{"formula": "AlNbO4", "sg": "P2/c", "xc": "DFT (r2SCAN)", "root-mean-square displacement of Al along one axis at 298 K [Å]": 0.061, "root-mean-square displacement of Nb along one axis at 298 K [Å]": 0.057, "root-mean-square displacement of O along one axis at 298 K [Å]": 0.068}
{"formula": "CsTiF4", "sg": "P4/nmm", "xc": "r²SCAN+U", "root-mean-square displacement of Cs along one axis at 298 K [Å]": 0.145, "root-mean-square displacement of Ti along one axis at 298 K [Å]": 0.087, "root-mean-square displacement of F along one axis at 298 K [Å]": 0.146}
{"formula": "Mg2TeO5", "sg": "C2/c", "xc": "DFT (r2SCAN)", "root-mean-square displacement of Mg along one axis at 298 K [Å]": 0.075, "root-mean-square displacement of Te along one axis at 298 K [Å]": 0.054, "root-mean-square displacement of O along one axis at 298 K [Å]": 0.076}
{"formula": "Cu2MgSnTe4", "sg": "I-42m", "xc": "r²SCAN+rVV10", "root-mean-square displacement of Cu along one axis at 298 K [Å]": 0.142, "root-mean-square displacement of Mg along one axis at 298 K [Å]": 0.133, "root-mean-square displacement of Sn along one axis at 298 K [Å]": 0.113, "root-mean-square displacement of Te along one axis at 298 K [Å]": 0.116}
{"formula": "BiCu2O4", "sg": "I41/a", "xc": "DFT (r2SCAN)", "root-mean-square displacement of Bi along one axis at 298 K [Å]": 0.081, "root-mean-square displacement of Cu along one axis at 298 K [Å]": 0.072, "root-mean-square displacement of O along one axis at 298 K [Å]": 0.088}
{"formula": "LaO", "sg": "Fddd", "xc": "r²SCAN+rVV10", "root-mean-square displacement of La along one axis at 298 K [Å]": 0.089, "root-mean-square displacement of O along one axis at 298 K [Å]": 0.100}
{"formula": "rock-salt YAs", "sg": "Fm-3m", "xc": "DFT (r2SCAN)", "root-mean-square displacement of Y along one axis at 298 K [Å]": 0.078, "root-mean-square displacement of As along one axis at 298 K [Å]": 0.076}
{"formula": "CrIrF6", "sg": "R-3", "xc": "r²SCAN+U", "root-mean-square displacement of Cr along one axis at 298 K [Å]": 0.066, "root-mean-square displacement of Ir along one axis at 298 K [Å]": 0.062, "root-mean-square displacement of F along one axis at 298 K [Å]": 0.095}